Computed values

LaIr3Zn2 (P6/mmm) / PBEsol / resistivity times mean free path, ρλ (in the basal plane): 15.84 10⁻¹⁶ Ω m² / resistivity times mean free path, ρλ (along c): 7.344 10⁻¹⁶ Ω m² / Poisson's ratio (Hill average): 0.318 / longitudinal speed of sound in a polycrystal: 4.561 km/s / transverse speed of sound in a polycrystal: 2.358 km/s / elastic Debye temperature: 305.1 K
Sn2CuBa (No. 166) / r2SCAN / resistivity times mean free path, ρλ (in the basal plane): 21.88 10⁻¹⁶ Ω m² / resistivity times mean free path, ρλ (along c): 32.40 10⁻¹⁶ Ω m²
Ni3Al (I4/mmm) / PBEsol / resistivity times mean free path, ρλ (in the basal plane): 9.954 10⁻¹⁶ Ω m² / resistivity times mean free path, ρλ (along c): 6.262 10⁻¹⁶ Ω m²
AuHf (No. 123) / r2SCAN / resistivity times mean free path, ρλ (in the basal plane): 5.948 10⁻¹⁶ Ω m² / resistivity times mean free path, ρλ (along c): 8.900 10⁻¹⁶ Ω m²
Au, uniaxial [111] strain of +1.5% / r2SCAN / resistivity times mean free path, ρλ (in the basal plane): 8.460 10⁻¹⁶ Ω m² / resistivity times mean free path, ρλ (along c): 8.553 10⁻¹⁶ Ω m²
SnNi (No. 194) / PBEsol / resistivity times mean free path, ρλ (in the basal plane): 6.958 10⁻¹⁶ Ω m² / resistivity times mean free path, ρλ (along c): 14.13 10⁻¹⁶ Ω m²
TiCu2Al3 (P4/mmm) / PBEsol / resistivity times mean free path, ρλ (in the basal plane): 12.90 10⁻¹⁶ Ω m² / resistivity times mean free path, ρλ (along c): 11.30 10⁻¹⁶ Ω m² / Poisson's ratio (Hill average): 0.278 / longitudinal speed of sound in a polycrystal: 6.513 km/s / transverse speed of sound in a polycrystal: 3.613 km/s / elastic Debye temperature: 499.2 K
Ru3Hf2Zr (No. 123) / PBEsol / resistivity times mean free path, ρλ (in the basal plane): 18.55 10⁻¹⁶ Ω m² / resistivity times mean free path, ρλ (along c): 20.35 10⁻¹⁶ Ω m² / Poisson's ratio (Hill average): 0.300 / longitudinal speed of sound in a polycrystal: 5.183 km/s / transverse speed of sound in a polycrystal: 2.773 km/s / elastic Debye temperature: 361.1 K
CuAgHf (No. 107) / r2SCAN / resistivity times mean free path, ρλ (in the basal plane): 15.49 10⁻¹⁶ Ω m² / resistivity times mean free path, ρλ (along c): 44.70 10⁻¹⁶ Ω m²
ZnRu2P (No. 123) / r2SCAN / resistivity times mean free path, ρλ (in the basal plane): 8.297 10⁻¹⁶ Ω m² / resistivity times mean free path, ρλ (along c): 10.33 10⁻¹⁶ Ω m²
ZrCoGe2Si2 (R3m) / PBEsol / resistivity times mean free path, ρλ (in the basal plane): 22.00 10⁻¹⁶ Ω m² / resistivity times mean free path, ρλ (along c): 15.97 10⁻¹⁶ Ω m² / Poisson's ratio (Hill average): 0.279 / longitudinal speed of sound in a polycrystal: 6.169 km/s / transverse speed of sound in a polycrystal: 3.413 km/s / elastic Debye temperature: 448.8 K
Al2NiMo (No. 225), +3% (001) biaxial strain / PBEsol / resistivity times mean free path, ρλ (in the basal plane): 7.039 10⁻¹⁶ Ω m² / resistivity times mean free path, ρλ (along c): 7.844 10⁻¹⁶ Ω m² / mean in-plane stress, positive in tension: 6.127 GPa